Calculations on VNi₉Cu₂ (P4/mmm) with r2SCAN + spin-orbit coupling yield a net spin magnetization of 0.31 T.
Calculations on Eu(SH)Br (P6₃mc) with r2SCAN + spin-orbit coupling yield a net spin magnetization of 0.79 T.
Calculations on CoZr₃S₆ (R3̄) with r2SCAN + spin-orbit coupling yield a net spin magnetization of 0.11 T.
With r2SCAN + spin-orbit coupling, we obtain for FeNi₅ (C2/m) a net spin magnetization of 1.17 T.